First-principles data

Compound & Symmetry & Theory & Remark & Result \\
\hline
Gd2MoO5 & C2/m & r²SCAN & - & cell volume 1745 Å³; number of atoms in the cell 128 \\
Mg$_2$HgS$_2$Se & #160 & GGA-PBEsol & - & cell volume (hexagonal axes, Z = 3) 442.5 Å³ \\
GaInZnCu$_4$Mn & #123 & MACE-MPA-0 (machine-learned potential) & doubtful: it relaxed to a cell whose proportions differ from the given one's by over 8% & cell volume (8 atoms) 113.8 Å³; volume per atom 14.22 Å³ \\
AgInSnS4 & I-4 & LDA & - & cell volume 326.4 Å³; number of formula units Z 2 \\
In$_6$Cd$_3$Hf$_2$La & #12 & SOGGA & - & cell volume 527.7 Å³; number of formula units Z 2 \\
LaYO3 & P-6m2 & PBE0 & - & cell volume 102.4 Å³; number of atoms in the cell 5 \\
YbFe$_3$NiSb$_{12}$ & R-3, No. 148 & r²SCAN & - & cell volume (hexagonal axes) 2561 Å³; number of formula units Z 6 \\
CaRbN & #129 & r²SCAN & - & cell volume (Z = 2) 132.0 Å³ \\
PtZr$_4$Si$_4$ & #12 & GGA-PBEsol & - & cell volume (Z = 2) 304.3 Å³; volume per atom 16.91 Å³ \\
B2Al4N3As3 & P3m1 & PET-MAD-S 1.6 (machine-learned potential) & - & cell volume 167.8 Å³; number of atoms in the cell 12; volume per atom 13.98 Å³ \\
SnIn$_5$Ag$_2$ & #99 & PET-MAD-S 1.6 (machine-learned potential) & - & cell volume 185.9 Å³; number of atoms in the cell 8 \\
ordered CdSe$_{0.25}$Te$_{0.75}$ & #160 & optB88-vdW & - & cell volume (hexagonal axes, 24 atoms) 841.4 Å³ \\